gold iridium telluride AuIr₂Te₄ (space group Fd-3m) by HSE06 => calculated band gap 0.00 eV
ordered CaCd₀.₅Zn₀.₅Se₂ (space group Amm2) by r2SCAN50 => calculated band gap 4.91 eV
MgAg₂SiSe₄ (space group I-42m), uniaxial strain ∥ [001]: -3% by GGA-PBEsol => calculated band gap 0.70 eV
magnesium mercury zinc selenide MgHg₂Zn₃Se₆ (space group Pmm2) by vdW-DF-cx => calculated band gap 0.62 eV